First-principles data

F$\bar{4}$3m CuI(110)/P$\bar{4}$m2 AlInAs$_{2}$(100) [zincblende (110)], lattice match 3 was studied in r²SCAN+rVV10 with dielectric-dependent hybrid r²SCAN band edges (remark: this method missed its lab check), where its valence band offset of CuI with respect to AlInAs$_{2}$ equals 0.24 eV and its conduction band offset of CuI with respect to AlInAs$_{2}$ equals 1.59 eV.
Within r²SCAN+rVV10 with HSE06 band edges, R$\bar{3}$m CaCN$_{2}$(01$\bar{1}$2)/F$\bar{4}$3m CdTe(110) is found to have a valence band offset of CaCN$_{2}$ with respect to CdTe of -0.71 eV and a conduction band offset of CaCN$_{2}$ with respect to CdTe of 2.85 eV.
Within r²SCAN+rVV10 with HSE06 band edges, Ia$\bar{3}$ La$_{2}$O$_{3}$(110)/Fd$\bar{3}$m MgAl$_{2}$O$_{4}$(110) is found to have a valence band offset of La$_{2}$O$_{3}$ with respect to MgAl$_{2}$O$_{4}$ of 1.30 eV and a conduction band offset of La$_{2}$O$_{3}$ with respect to MgAl$_{2}$O$_{4}$ of -1.06 eV.
Within r²SCAN+rVV10 with HSE06 band edges, C2/m Ga2O3(100) on C2/m Al2O3(100) is found to have a valence band offset of Ga$_{2}$O$_{3}$ with respect to Al$_{2}$O$_{3}$ of -0.555 eV and a conduction band offset of Ga$_{2}$O$_{3}$ with respect to Al$_{2}$O$_{3}$ of -3.03 eV. Measurements on the interface of Al2O3 with Ga2O3 find a conduction band offset of 3.16 eV (Al2O3's edge is the higher, single crystal, Al2O3 by PVD, XPS Kraut method). Measurements on the interface of Ga2O3 with Al2O3 find a valence band offset of 0.48 eV (in size, film on (-201) Ga2O3, XPS).
Within r²SCAN+rVV10, I$\bar{4}$2d CuInSe$_{2}$(110)/P$\bar{4}$m2 InGaAs$_{2}$(112) [zincblende (110)], lattice match 2 (remark: not checked against measurements) is found to have a valence band offset of CuInSe$_{2}$ with respect to InGaAs$_{2}$ of 0.08 eV and a conduction band offset of CuInSe$_{2}$ with respect to InGaAs$_{2}$ of -0.14 eV.
Within r²SCAN+rVV10 with HSE06 band edges, F$\bar{4}$3m CdS(110)/P4$_{2}$/mnm MgF$_{2}$(101), lattice match 2 is found to have a valence band offset of CdS with respect to MgF$_{2}$ of 4.08 eV and a conduction band offset of CdS with respect to MgF$_{2}$ of -3.44 eV.
R-3c TeO3(01-12) on P3221 SiO2(10-10) was studied in r²SCAN+rVV10 with HSE06 band edges, where its valence band offset of TeO$_{3}$ with respect to SiO$_{2}$ equals 0.122 eV and its conduction band offset of TeO$_{3}$ with respect to SiO$_{2}$ equals -4.60 eV.
Within r²SCAN+rVV10 with HSE06 band edges, Fm$\bar{3}$m SrS(100)/Cmce LaOS(201) is found to have a valence band offset of SrS with respect to LaOS of -0.728 eV and a conduction band offset of SrS with respect to LaOS of 0.175 eV.